First-principles data

Formula, Symmetry, Functional, Frohlich coupling (hole), Frohlich coupling (electron)
wurtzite-stannite Cu2CdSiSe4, -, r2SCAN meta-GGA, 0.57, 0.24
thortveitite-type Y2Si2O7, -, r2SCAN meta-GGA, 5.5, 2.2
orthorhombic Ti3O3N2, Cmcm, r2SCAN meta-GGA, 1.2, 1.5
tetragonal ZnAl2GeN4, I-42m, r2SCAN meta-GGA, 1.3, 0.58
tetragonal Hf3GeO8, I-42m, r2SCAN meta-GGA, 3.8, 3.1
trigonal Pd3P2S8, P-3m1, r2SCAN meta-GGA, 0.40, 0.32
rutile SnO2, -, r2SCAN meta-GGA, 2.6, 1.0